DFT results

Within r2SCAN meta-GGA, Sr(ClO3)2 [Fdd2] is found to have a formation energy from the elements of -0.85 eV atom⁻¹. In the lab, it shows a formation enthalpy of -766 kJ/mol (single crystal, 298 K). Within DFT (PBEsol), LaMn₂Si₂ [I4/mmm] is found to have a formation energy from the elements of -0.53 eV atom⁻¹. ScIn₃S₆ [R32] (R32 ordering, 38% unlike pairs) was studied in TM (remark: doubtful: it includes the strain energy of another functional's geometry), where its formation energy from the elements equals -0.99 eV atom⁻¹. RbCaBr₂Cl [P4/mbm] was studied in r2SCAN+rVV10, where its formation energy from the elements equals -2.34 eV atom⁻¹.